Calculated properties

Within DFT (r2SCAN), CsCl-type LaHg in Pm-3m is found to have a per-axis rms displacement of La atoms from equilibrium at 0 K of 0.044 angstrom and a per-axis rms displacement of Hg atoms from equilibrium at 0 K of 0.046 angstrom.
Ba3Si2P4 in C2/c was studied in r2SCAN+rVV10, where its per-axis rms displacement of Ba atoms from equilibrium at 0 K equals 0.042 angstrom, its per-axis rms displacement of Si atoms from equilibrium at 0 K equals 0.050 angstrom and its per-axis rms displacement of P atoms from equilibrium at 0 K equals 0.054 angstrom.
Within DFT (r2SCAN), NdBi2O4I in P4/mmm is found to have a per-axis rms displacement of Nd atoms from equilibrium at 0 K of 0.033 angstrom, a per-axis rms displacement of Bi atoms from equilibrium at 0 K of 0.031 angstrom, a per-axis rms displacement of O atoms from equilibrium at 0 K of 0.057 angstrom and a per-axis rms displacement of I atoms from equilibrium at 0 K of 0.045 angstrom.
CdMgTe2 in Pmc2_1 was studied in r2SCAN+rVV10, where its per-axis rms displacement of Mg atoms from equilibrium at 0 K equals 0.064 angstrom, its per-axis rms displacement of Cd atoms from equilibrium at 0 K equals 0.049 angstrom and its per-axis rms displacement of Te atoms from equilibrium at 0 K equals 0.044 angstrom.